crystal; symmetry; functional; result
monoclinic WMo2O8; C2/m; r2SCAN+U+rVV10; "DOS effective mass m_d* of the conduction band 5.3 m0; effective conduction band density of states (300 K) 3.1e+20 cm⁻³; splitting between the lowest CB and the next like-spin CB 0.19 eV; hole effective mass m_p* 1.1 m0; DOS effective mass m*_DOS (holes) 2.8 m0; effective valence band density of states (300 K) 1.2e+20 cm⁻³"
orthorhombic CaRh2O4; Pnma; r2SCAN; "rms atomic displacement of calcium per Cartesian direction at 0 K 0.045 angstrom; rms atomic displacement of rhodium per Cartesian direction at 0 K 0.029 angstrom; rms atomic displacement of oxygen per Cartesian direction at 0 K 0.051 angstrom"